DFT results

Q: What does r2SCAN + SOC give for p-type conduction in KNO3 phase IV (remark: The holes are so heavy that they may hop rather than move in bands, which the calculation assumes)?
A: The Seebeck coefficient (1e+18 cm⁻³ doping, 900 K) is 868 μV/K, the Seebeck coefficient (1e+19 cm⁻³ doping, 900 K) is 669 μV/K, the Seebeck coefficient (1e+20 cm⁻³ doping, 900 K) is 470 μV/K and the Seebeck coefficient (1e+21 cm⁻³ doping, 900 K) is 270 μV/K.

Task: estimate the SCAN result for intermetallic Ti4Mn3Fe (space group I4/mmm) (42% unlike-species pairs, I4/mmm ordering).
Answer: calculated electronic band gap 0.0 eV

Task: estimate the r2SCAN + SOC result for LiTa3Rh4Sb4 (space group I-42m).
Answer: spin-orbit-induced spin splitting in the valence band 6 meV, coefficient α of the SOC-induced valence-band spin splitting 0.19 eV Å, spin-splitting energy ΔE (CB) 0.00 meV and k-linear conduction-band spin-splitting coefficient 0.09 eV Å

Q: What does r2SCAN give for La9Al3N2 (lanthanum aluminum nitride) (space group P-3m1) (remark: metallic, and in good metals electrons carry most of the heat)?
A: The ratio of bulk modulus to shear modulus is 1.54, the compressional wave velocity is 3.96 km/s, the shear-wave speed cs is 2.34 km/s, the mean acoustic wave velocity is 2.59 km/s, the θ_Debye is 254 K and the minimal lattice thermal conductivity (k_min) is 0.52 W m-1 K-1.

Q: What does r2SCAN give for amorphous zirconium aluminum oxynitride (Zr0.9Al0.1O1.079N0.581) (remark: a learned potential made the glass)?
A: The ε(0) is 28.577.

Q: What does r2SCAN give for La5Pd2O12 (lanthanum palladium oxide) (space group C2/m)?
A: The square root of the a-axis mean-square displacement of O at 298 K is 0.084 angstrom, the RMS atomic displacement (O, b axis, 298 K) is 0.081 angstrom and the square root of the c-axis mean-square displacement (MSD) of O at 298 K is 0.086 angstrom.

Task: estimate the r2SCAN+D3(BJ) result for Lu3InS6 (lutetium indium sulfide) (space group R-3) (remark: doubtful: it includes the strain energy of another functional's geometry).
Answer: E_form -2.0 eV atom⁻¹

Task: estimate the r2SCAN result for intermetallic TaZrCrMo3 (space group R3m) (remark: without LO-TO splitting).
Answer: highest phonon wavenumber at q = 0 (without LO–TO splitting) 356 cm^-1

Q: What does r2SCAN give for intermetallic Ta2PdGa3 (space group P6_3/mmc)?
A: The unscreened free-carrier plasma energy ħω_p is 3.19 eV, the minimum principal-axis bare plasma energy ħω_p,min is 2.74 eV, the lowest plasmon energy ħω_pl is 17.84 eV, the fraction of incident sunlight absorbed by an opaque specimen is 45 %, the luminous transmittance T_lum for a 10 nm thin film is 22 % and the hyperbolic window width is 0.00 eV.

Task: estimate the HSE06 result for the (110) surface of Ca2PtO4 (space group Pbam) (ending in Ca over O, from the bulk band edges).
Answer: E_vac − E_VBM 4.0 eV

Q: What does r2SCAN give for LaNi2Cu (space group R3m)?
A: The average interband ε₂ between 800 and 2500 nm is 34.

Q: What does r2SCAN give for InGa2AlSb4 (indium gallium aluminum antimonide) (space group P-42m)?
A: The effective mass of electrons is 0.04 m₀.

Task: estimate the r2SCAN+rVV10 result for BaYCuTe3 (barium yttrium copper telluride) (space group Cmcm) (for T = 600 K).
Answer: lattice contribution to the thermal conductivity 0.85 W m-1 K-1, κL (isotopically pure) 0.85 W m-1 K-1, lattice thermal conductivity of a polycrystal with 100 nm grains 0.74 W m-1 K-1, thermal diffusivity α (lattice only) 0.64 mm²/s, volumetric heat capacity at constant volume 1.33 MJ/(m³ K) and Cv-weighted anharmonic phonon linewidth as % of frequency 7.0

Q: What does r2SCAN give for intermetallic SrNiPd2Ga4 (space group R-3m)?
A: The interband ε2 at 3 eV is 8.2 and the interband ε2 at 5 eV is 5.8.

Task: estimate the r2SCAN result for K3Pr2PmO6 (potassium praseodymium promethium oxide) (space group C2/m).
Answer: effective electron mass at 11° to the [101] direction 0.70 m₀, b-axis electron effective mass 0.71 m₀ and effective electron mass at 14° to the [10−1] direction 0.72 m₀

Task: estimate the HSE06 + SOC result for p-type conduction in BeCdGe2P4 (space group I-4).
Answer: maximum S²σ/τ at room temperature for abs(S) ≥ 100 μV/K 9.4 ×10¹⁰ W/(m K² s) and maximum S²σ/τ at 600 K for abs(S) ≥ 100 μV/K 43 ×10¹⁰ W/(m K² s)

Task: estimate the r2SCAN result for Mg2CdZn2S5 (magnesium cadmium zinc sulfide) (space group I-4m2) (for T = 600 K).
Answer: lattice thermal conductivity (κl) along [100] 4.9 W m-1 K-1, κph ∥ b 4.9 W m-1 K-1 and lattice thermal conductivity κl in the c direction 2.8 W m-1 K-1

Task: estimate the r2SCAN result for a random solid solution of SrCu0.5Ag0.5As (space group P6_3/mmc).
Answer: mixing enthalpy 6.1 meV/atom, symmetric Margules parameter W 0.073 eV per shared site, mass density 5.81 g/cm3 and relative volume deviation from Vegard's law 0.3 %

Q: What does PBEsol+DMFT at 600 K with a fixed double counting, paramagnetic give for intermetallic Ti3Zn2Ga (space group Cmmm)?
A: The DMFT spectral gap in the paramagnetic state is 0.0 eV, the mass enhancement m*/m from DFT+DMFT is 1.47, the Sommerfeld parameter γ per f.u. in dynamical mean-field theory (DMFT) is 20.8 mJ/(mol K²), the instantaneous local moment from dynamical mean-field theory is 1.732 μ_B and the long-time μ_loc (DMFT) is 0.42 μ_B.

Task: estimate the r2SCAN result for SrY5In6 (space group Immm).
Answer: unscreened free-carrier plasma energy ħω_p 3.50 eV, lowest plasmon energy ħω_pl 12.15 eV, plasmonic FOM (−Re ε/Im ε) at 633 nm 0.03, fraction of incident sunlight absorbed by an opaque specimen 41 %, luminous transmittance T_lum for a 10 nm thin film 17 % and hyperbolic window width 0.00 eV

Q: What does PBEsol give for Cs2K2Cd4AsP3 (space group Cm) (at 2 GPa)?
A: The softest optical mode frequency at q = 0 (negative if unstable) is 38.73 cm^-1.

Q: What does PBEsol give for Sc4HfN4 (scandium hafnium nitride) (space group I4/m)?
A: The magnetization M is 0.0 Bohr magnetons per atom.

Task: estimate the r2SCAN result for HfTi2Ru (space group Immm).
Answer: plasma frequency ωp 3.77 eV, Fermi-surface rms average of vF 3.03 ×10⁵ m/s, ρ·λ 11.4 ×10⁻¹⁶ Ω m², smallest principal plasma frequency 3.31 eV, ħω_p (max) 4.28 eV and ρλ product along the best axis 8.40 ×10⁻¹⁶ Ω m²

Task: estimate the r2SCAN+rVV10 result for Ac2ONI (space group I-4m2).
Answer: Vzz at the Ac nucleus 39.3 ×10²¹ V/m², ηQ(Ac) 0.40, Vzz at the O nucleus 1.01 ×10²¹ V/m², ηQ(O) 0.00, magnitude of the O quadrupole coupling constant 0.625 MHz and highest ν_NQR(O) 0.188 MHz

Q: What does r2SCAN + SOC give for p-type conduction in SrAg4Sb2 (strontium silver antimonide) (space group R-3m) (remark: The undoped crystal's own electrons and holes change the coefficient by 10 μV/K or more up to 10²¹ per cm³ at 300 K, up to 10²¹ at 600 K and up to 10²¹ at 900 K, and the second set's often at heavier doping and lower temperature too. Those values, of which some even have their sign reversed, hang on the overlap, and on giving electrons and holes the same relaxation time. r2SCAN can close a real gap. HSE06 gives these bands no gap)?
A: The Seebeck coefficient (1e+18 cm⁻³ doping, 300 K) is -10 μV/K, the Seebeck coefficient (1e+19 cm⁻³ doping, 300 K) is -10 μV/K, the Seebeck coefficient (1e+20 cm⁻³ doping, 300 K) is -10 μV/K and the Seebeck coefficient (1e+21 cm⁻³ doping, 300 K) is 1 μV/K.

Q: What does PBEsol give for Al8P5Sb3 (space group Amm2)?
A: The isotropic aggregate VP is 6.098 km/s, the transverse sound velocity vt of the polycrystalline aggregate is 3.384 km/s and the Debye characteristic temperature from elastic data is 392.4 K.

Task: estimate the r2SCAN+rVV10 shifted to the HSE06 gap result for L-SbOF.
Answer: direct absorption onset at α = 1 μm⁻¹ 4.62 eV, calculated excess of the optical onset over the energy gap 0.44 eV, direct absorption onset at α = 10 μm⁻¹ 5.14 eV, α_dir(589 nm) 0.00 per μm and η_max of an ideal 0.5 μm thick solar cell (direct transitions only) 0.0 %

Task: estimate the r2SCAN+rVV10 result for an AlN(11-20) [P6_3mc]/BeS(110) [F-43m] junction.
Answer: interfacial work of separation 0.828 J/m2, shortest interatomic distance across the interface 1.61 angstrom and dipole potential step across the interface -1.76 eV

Task: estimate the r2SCAN+rVV10 result for LaZnSiSb (space group P1).
Answer: E_form -0.7 eV atom⁻¹

Q: What does r2SCAN+U give for Mg14CrVO16 (magnesium chromium vanadium oxide) (space group Pmmm)?
A: The rigidity modulus is 116 GPa, the Young modulus is 283 GPa, the Poisson's ratio ν is 0.22, the mass density is 3.84 g/cm3, the bulk modulus of elasticity is 167 GPa and the universal elastic anisotropy index is 0.38.

Q: What does r2SCAN+rVV10 give for the (0 1 0) surface plane of intermetallic SrPdPtBi2 (space group P2_1/m) (outermost layer SrPdPtBi2, subsurface SrPdPtBi2)?
A: The shift of the outer Sr atoms toward the vacuum, relative to the slab midplane is -0.20 angstrom, the shift of the outer Pd atoms toward the vacuum, relative to the slab midplane is -0.11 angstrom and the shift of the outer Pt atoms toward the vacuum, relative to the slab midplane is -0.42 angstrom.

Task: estimate the r2SCAN shifted to the HSE06 gap result for K2Be2SnF8 (potassium beryllium tin fluoride) (space group R-3m).
Answer: direct absorption onset at α = 1 μm⁻¹ 6.03 eV, calculated excess of the optical onset over the energy gap 0.09 eV, direct absorption onset at α = 10 μm⁻¹ 6.05 eV, α_dir(589 nm) 0.00 per μm and η_max of an ideal 0.5 μm thick solar cell (direct transitions only) 0.0 %